Simulation summary

With r²SCAN+D3(BJ), we obtain for monoclinic NaHS (sodium hydrosulfide) in #11 a cell volume (6 atoms) of 98.33 Å³.
With LAK, we obtain for Pb2ZrTiO6 in I4mm a cell volume (20 atoms) of 281.6 Å³ and a volume per atom of 14.08 Å³.
With r2SCAN meta-GGA, we obtain for tetragonal InMn₂Hf₃ in #123 a cell volume of 105.9 Å³ and a number of atoms in the cell of 6.
With PW91, we obtain for Pb2TiNbO6 in P4/mmm a cell volume of 131.5 Å³, a number of formula units Z of 1 and a volume per atom of 13.15 Å³.